r2SCAN predicts that monoclinic Nb2VAl3 (C2/m) has a mean V–neighbor distance (12 nearest neighbors) of 2.805 Å and a mean Nb–neighbor distance (12 nearest neighbors) of 2.833 Å.